First-principles data

Within r2SCAN + SOC, Mg1 N2 Sn1 in I$\bar{4}$2d is found to have an a-axis Seebeck coefficient α$_{a}$ (undoped, T = 900 K) of -610 μV K⁻¹ and an intrinsic Seebeck coefficient along the c axis at 900 K of -597 μV K⁻¹.
Within r2SCAN + SOC, Ba1 Bi2 Mg2 in P$\bar{3}$m1 (remark: The undoped crystal's own electrons and holes change the coefficient by 10 μV/K or more up to 10¹⁸ per cm³ at 600 K and up to 10¹⁹ at 900 K, and the second set's often at heavier doping and lower temperature too. Those values hang on the gap, and on giving electrons and holes the same relaxation time. r2SCAN usually makes a gap too narrow. HSE06 gives these bands a gap of 0.50 eV) is found to have an a-axis Seebeck coefficient α$_{a}$ (undoped, T = 600 K) of -109 μV K⁻¹, an a-axis Seebeck coefficient α$_{a}$ (undoped, T = 900 K) of -108 μV K⁻¹, an intrinsic Seebeck coefficient along the c axis at room temperature of 594 μV K⁻¹, an intrinsic Seebeck coefficient along the c axis at 600 K of 380 μV K⁻¹ and an intrinsic Seebeck coefficient along the c axis at 900 K of 303 μV K⁻¹.
Within r2SCAN + SOC, Se5 Te1 in C2 (remark: The undoped crystal's own electrons and holes change the coefficient by 10 μV/K or more up to 10¹⁸ per cm³ at 900 K, and the second set's often at heavier doping and lower temperature too. Those values hang on the gap, and on giving electrons and holes the same relaxation time. r2SCAN usually makes a gap too narrow. HSE06 gives these bands a gap of 1.30 eV) is found to have an undoped thermopower at 900 K with ∇T along the direction of best electrical conduction of 60 μV K⁻¹, a thermopower S at 600 K (undoped, direction of second-highest electrical conductivity) of -157 μV K⁻¹ and an intrinsic S at T = 600 K along the principal axis with the smallest σ of -122 μV K⁻¹.
Ba1 Hg1 S2 in Pmc2$_{1}$ was studied in r2SCAN + SOC, where its intrinsic Seebeck coefficient at 900 K equals -594 μV K⁻¹.
Within HSE06 + SOC, MgInGaTe4 in I-4 is found to have an intrinsic Seebeck coefficient at 900 K of -102 μV K⁻¹.
Cu1 In1 S1 Se1 in Cc was studied in r2SCAN + SOC (remark: The undoped crystal's own electrons and holes change the coefficient by 10 μV/K or more up to 10¹⁸ per cm³ at 300 K, up to 10¹⁹ at 600 K and up to 10²⁰ at 900 K, and the second set's often at heavier doping and lower temperature too. Those values, of which some even have their sign reversed, hang on the gap, and on giving electrons and holes the same relaxation time. r2SCAN usually makes a gap too narrow. HSE06 gives these bands a gap of 1.00 eV), where its intrinsic S at room temperature along the principal axis with the smallest σ equals -337 μV K⁻¹, its intrinsic S at T = 600 K along the principal axis with the smallest σ equals -151 μV K⁻¹ and its intrinsic S at T = 900 K along the principal axis with the smallest σ equals -97 μV K⁻¹.
Ca2 Ir2 Si1 in C2/c was studied in HSE06 + SOC, where its undoped thermopower at room temperature with ∇T along the direction of best electrical conduction equals -6 μV K⁻¹, its undoped thermopower at 600 K with ∇T along the direction of best electrical conduction equals -12 μV K⁻¹, its undoped thermopower at 900 K with ∇T along the direction of best electrical conduction equals -15 μV K⁻¹, its thermopower S at room temperature (undoped, direction of second-highest electrical conductivity) equals 3 μV K⁻¹, its thermopower S at 600 K (undoped, direction of second-highest electrical conductivity) equals 5 μV K⁻¹ and its thermopower S at 900 K (undoped, direction of second-highest electrical conductivity) equals 10 μV K⁻¹.
Ge2 S1 Se1 in Pmc2$_{1}$ was studied in HSE06 + SOC, where its intrinsic Seebeck coefficient at 900 K equals -362 μV K⁻¹.
Within r2SCAN + SOC, CaGa2 in P63/mmc (remark: The undoped crystal's own electrons and holes change the coefficient by 10 μV/K or more up to 10²⁰ per cm³ at 300 K, up to 10²⁰ at 600 K and up to 10²¹ at 900 K, and the second set's often at heavier doping and lower temperature too. Those values, of which some even have their sign reversed, hang on the overlap, and on giving electrons and holes the same relaxation time. r2SCAN can close a real gap. HSE06 gives these bands no gap) is found to have an a-axis Seebeck coefficient α$_{a}$ (undoped, T = 300 K) of -18 μV K⁻¹, an a-axis Seebeck coefficient α$_{a}$ (undoped, T = 600 K) of -37 μV K⁻¹, an a-axis Seebeck coefficient α$_{a}$ (undoped, T = 900 K) of -51 μV K⁻¹, an intrinsic Seebeck coefficient along the c axis at room temperature of 13 μV K⁻¹, an intrinsic Seebeck coefficient along the c axis at 600 K of 20 μV K⁻¹ and an intrinsic Seebeck coefficient along the c axis at 900 K of 23 μV K⁻¹.